crystal	symmetry	experiment	functional	result
ZnAu2SiSe4	No. 82	-	r2SCAN+rVV10	theoretical density 7.13 g/cm³; energy relative to competing phases 144 meV per atom; cohesive energy per atom 3.39 eV per atom
α-GaGeTe	-	density = 5.46 g/cm³ (rhombohedral, calculated from lattice parameters, X-ray)	r2SCAN+rVV10	theoretical density 5.38 g/cm³; energy relative to competing phases -2 meV per atom
Te7Br2	No. 12	-	rev-vdW-DF2	theoretical density 5.95 g/cm³; energy relative to competing phases 44 meV per atom; density of states at the Fermi energy 0.30 per eV per atom
CsRh4P3	P4/mmm	-	r2SCAN meta-GGA	theoretical density 6.91 g/cm³; energy relative to competing phases 62 meV per atom; cohesive energy per atom 4.87 eV per atom; density of states at the Fermi energy 0.49 per eV per atom
VSbO4	No. 109	VSbO4 (P42/mnm): density = 5980 kg/m³	r2SCAN+rVV10	theoretical density 6.00 g/cm³; energy relative to competing phases -5 meV per atom; cohesive energy per atom 5.33 eV per atom
VO2F	No. 9	-	r2SCAN+U+rVV10	theoretical density 3.66 g/cm³; energy relative to competing phases 52 meV per atom
NbBeZn	No. 74	-	DFT (PBE)	theoretical density 6.95 g/cm³; energy relative to competing phases 39 meV per atom; cohesive energy per atom 4.09 eV per atom; density of states at the Fermi energy 0.37 per eV per atom
LiAsTeS	No. 26	-	r2SCAN+D4	theoretical density 4.20 g/cm³
BaCu(CO3)F2	No. 176	-	r2SCAN+rVV10	theoretical density 5.12 g/cm³; energy relative to competing phases 7 meV per atom; cohesive energy per atom 5.41 eV per atom
ZrMnFeSi2	I-4m2	-	r2SCAN meta-GGA	theoretical density 5.96 g/cm³; energy relative to competing phases -1 meV per atom; cohesive energy per atom 5.19 eV per atom; density of states at the Fermi energy 0.45 per eV per atom
Th2AuSb3	No. 115	-	r2SCAN meta-GGA	theoretical density 9.96 g/cm³; energy relative to competing phases 84 meV per atom; cohesive energy per atom 4.67 eV per atom; density of states at the Fermi energy 0.45 per eV per atom
PbCuFeS3	No. 9	-	r2SCAN meta-GGA	theoretical density 5.29 g/cm³; energy relative to competing phases 80 meV per atom; cohesive energy per atom 3.88 eV per atom